## ScYRb2Se4 (P2/m)
r2SCAN results
calculated Eg^dir: 1.975 eV

## rock-salt PrP, mobile electrons
HSE06 results
maximum S²σ/τ at room temperature: 3.1 ×10¹⁰ W/(m K² s)
maximum S²σ/τ at 600 K: 12 ×10¹⁰ W/(m K² s)
maximum S²σ/τ at 900 K: 24 ×10¹⁰ W/(m K² s)